Computed values

[rigid-ion Morse (force field)] ZrGe3O8 [P-4m2]: cell volume (12 atoms) = 135.7 Å³
[DFT-r2SCAN] orthorhombic Co9GeSi2 [Pmmn]: unit-cell volume = 260.9 Å³, number of atoms in the cell = 24
[HSE06+D3] HfSe3 [P21/m]: unit cell volume = 178.1 Å³, number of formula units Z = 2
[DFT-r2SCAN] Magnéli phase V4O7: volume of the conventional unit cell = 220.2 Å³, number of atoms in the cell = 22